Computed values

r2SCAN gives the Ti6Sn2O(10-11) surface (P-3m1) a work function Φ of 3.9 eV.
r2SCAN predicts that Ti4ZnC3 (P63/mmc) has a N(EF) of 0.25 per eV per atom.